orthorhombic PbS2 (Pnnm, no. 58)
functional: HISS
unit cell volume (6 atoms): 167.4 Å³
volume per atom: 27.89 Å³

monoclinic NaMnTi2F11 (C2/m, no. 12)
functional: PBE+U
volume of the unit cell: 410.7 Å³
number of formula units Z: 2

InGaN2 (R3m)
functional: PET-OMat-S+D3(BJ) (machine-learned potential)
conventional cell volume (hexagonal axes, 12 atoms): 163.3 Å³

NbSnPtS6 (R3)
functional: r2SCAN+rVV10
cell volume V (hexagonal axes): 580.1 Å³
number of atoms in the cell: 27

VWPd (P4/nmm)
functional: DFT (PBEsol)
unit cell volume (Z = 2): 86.55 Å³

Tl2MnBr6 (Fm-3m)
functional: PET-OMat-S (machine-learned potential)
unit-cell volume: 1141 Å³
number of atoms in the cell: 36
volume per atom: 31.70 Å³

orthorhombic YbNiGa (Pnma, no. 62)
functional: r2SCAN meta-GGA
cell volume (12 atoms): 208.3 Å³

W3ZrS7Te (P3m1)
functional: rev-vdW-DF2
unit cell volume: 237.3 Å³
number of atoms in the cell: 12
volume per atom: 19.78 Å³

CuAu-ordered GaAlAs2 (P-4m2)
functional: PET-MAD-S 1.6 (machine-learned potential)
cell volume V: 91.54 Å³
number of formula units Z: 1

Hf2Si3C5 (I-4m2)
functional: MACE-MPA-0 (machine-learned potential)
unit cell volume: 250.1 Å³
number of atoms in the cell: 20

NbTe4 (P4/mcc)
functional: PW91
unit-cell volume (Z = 2): 301.3 Å³
volume per atom: 30.13 Å³

monoclinic Cs4B2O5 (Cm, no. 8)
functional: r2SCAN meta-GGA
unit cell volume (Z = 2): 483.6 Å³

rhombohedral KTaO3 (R3m, no. 160)
functional: DFT (PBEsol)
volume of the unit cell (hexagonal axes, Z = 3): 190.5 Å³

monoclinic Ca4O4BrCl3 (Cm, no. 8)
functional: r2SCAN+D3(BJ)
unit cell volume: 475.6 Å³
number of atoms in the cell: 24
volume per atom: 19.82 Å³

monoclinic GaSBr (C2/m, no. 12)
functional: vdW-DF-C09
unit cell volume (12 atoms): 298.6 Å³

tetragonal AlAg (P4/mmm, no. 123)
functional: r2SCAN meta-GGA
unit cell volume (6 atoms): 99.16 Å³
volume per atom: 16.53 Å³

tetragonal Ga4SbSe3 (I4/mmm, no. 139)
functional: r2SCAN meta-GGA
volume of the unit cell (Z = 2): 340.5 Å³

SnGe3O8 (P2)
functional: rigid-ion Morse (force field)
unit cell volume: 119.3 Å³
number of atoms in the cell: 12

Na2MoS4 (P21/m)
functional: r2SCAN+rVV10
volume of the unit cell (Z = 2): 331.8 Å³
volume per atom: 23.70 Å³

PClF2 (Pnma)
functional: r2SCAN+D4
cell volume V (Z = 4): 333.4 Å³

zinc-blende ZnSe (F-43m)
functional: DFT (PBEsol)
volume of the conventional unit cell: 179.2 Å³
number of atoms in the cell: 8

cubic FeGa4 (Im-3m, no. 229)
functional: DFT-LDA
remark: doubtful
unit cell volume: 160.1 Å³
number of formula units Z: 2

monoclinic Cs3UBr2Cl6 (C2/m, no. 12)
functional: r2SCAN+U
volume of the unit cell: 978.2 Å³
number of formula units Z: 2

orthorhombic Y4AsSb2Se (Cmmm, no. 65)
functional: DFT (PBEsol)
unit cell volume: 419.4 Å³
number of formula units Z: 2
volume per atom: 26.21 Å³

Nb6V (R-3)
functional: r2SCAN meta-GGA
volume of the conventional unit cell (hexagonal axes, Z = 3): 364.4 Å³

orthorhombic InSbSe3 (Cmc21, no. 36)
functional: HSE06+D3
conventional cell volume (Z = 4): 537.1 Å³

PtAs (P-3m1)
functional: PET-OMat-S (machine-learned potential)
unit cell volume: 79.77 Å³
number of formula units Z: 2

zinc-blende GaP
functional: DFT (PBEsol)
unit-cell volume: 160.6 Å³
number of formula units Z: 4

orthorhombic Zn2Cd2S2SeTe (Aem2, no. 39)
functional: PBEsol+D3(BJ)
unit cell volume: 766.3 Å³
number of atoms in the cell: 32

CrIr3 (Pm-3m)
functional: optB88-vdW
unit cell volume (Z = 1): 55.78 Å³
volume per atom: 13.94 Å³

MgZrO3 (Imma)
functional: DFT (PBEsol)
unit-cell volume (Z = 4): 235.2 Å³

monoclinic Cu(O2)F3 (P2/m, no. 10)
functional: r2SCAN+rVV10
unit cell volume (6 atoms): 72.12 Å³